DFT results

PBEsol run on In3P2As in Immm finished: density of states N(E) averaged over approximately EF ± 0.2 eV = 0.537 states/eV per atom
HSE06 run on TaWAs2 in Imm2 finished: density of states N(E) averaged over approximately EF ± 0.2 eV = 0.341 states/eV per atom
revTPSS run on RuSn2 in I4/mcm, -1.6% biaxial strain in the (100) plane finished: density of states N(E) averaged over approximately EF ± 0.2 eV = 0.653 states/eV per atom
vdW-DF-cx run on BaAu2ZnIn(100) surface in I-4m2, 6.7 Å film finished: density of states N(E) averaged over approximately EF ± 0.2 eV = 0.437 states/eV per atom
optB88-vdW run on Zr2HfN in Immm, on the lattice of Zr2TiN finished: density of states N(E) averaged over approximately EF ± 0.2 eV = 0.731 states/eV per atom, mean Fermi speed = 3.300 10⁵ m/s
SG4 run on GeSi8C in R3m finished: density of states N(E) averaged over approximately EF ± 0.2 eV = 0.099 states/eV per atom
vdW-DF-cx run on ScRhPtAu in Pmmm finished: density of states N(E) averaged over approximately EF ± 0.2 eV = 0.805 states/eV per atom, mean Fermi speed = 3.263 10⁵ m/s
vdW-DF-cx run on YRh2Al2 in I4/mmm, on the lattice of YCo2Al2 finished: density of states N(E) averaged over approximately EF ± 0.2 eV = 0.524 states/eV per atom
PBEsol run on D022 Pd3In, +2.25% uniaxial strain along [110] finished: density of states N(E) averaged over approximately EF ± 0.2 eV = 0.405 states/eV per atom, mean Fermi speed = 6.405 10⁵ m/s, E_strain = 2.509 meV atom⁻¹, uniaxial normal stress (compression negative) = 2.183 GPa
OFR2 run on Mo3PtB4 in Pmmm, +1.5% uniaxial strain along [100] finished: density of states N(E) averaged over approximately EF ± 0.2 eV = 0.473 states/eV per atom, E_strain = 1.901 meV atom⁻¹, uniaxial normal stress (compression negative) = 4.126 GPa
PBEsol run on Ca2FeWO6 in Fm-3m finished: density of states N(E) averaged over approximately EF ± 0.2 eV = 0.176 states/eV per atom, spin polarization near the Fermi level = -99.01 %, largest on-site spin moment = 3.567 Bohr magnetons
HSEsol run on Hf3Zr in Cmmm finished: density of states N(E) averaged over approximately EF ± 0.2 eV = 1.113 states/eV per atom, mean Fermi speed = 4.826 10⁵ m/s
PBEsol run on HfTaV2O6 in R3, on the lattice of TiTaV2O6 finished: density of states N(E) averaged over approximately EF ± 0.2 eV = 0.402 states/eV per atom, spin polarization near the Fermi level = 50.54 %, largest on-site spin moment = 1.667 Bohr magnetons
r2SCAN run on Ta3ZrW2C3 in P3m1 finished: density of states N(E) averaged over approximately EF ± 0.2 eV = 0.464 states/eV per atom
revTPSS run on Zr2CS MAX phase, +3% biaxial strain in the (10-10) plane finished: density of states N(E) averaged over approximately EF ± 0.2 eV = 0.210 states/eV per atom
HSE06 run on Hf4AlP in I422 finished: density of states N(E) averaged over approximately EF ± 0.2 eV = 0.296 states/eV per atom